PBE0 gives a N–vacancy defect pair (N_O–V_Zn) in InGaZnO4 (space group P2/m, #10) (chemically ordered alloy) (remark: N_O–v_Zn can rearrange into a lower defect) a pair binding energy for (N_O-V_Zn)^2- from N_O^0 + V_Zn^2- (positive if bound) of 0.14 eV.
r2SCAN with HSE06 band edges gives a vacancy on the O sublattice in AgBO2 (space group Cc, #9) (4a position, fractional coordinates 0.26, 0.14, 0.73, equilibrated with the crystal's decomposition phases) (remark: further charges may be stable) a charge-state 0 formation energy (EF at the VB maximum) of 3.45 eV.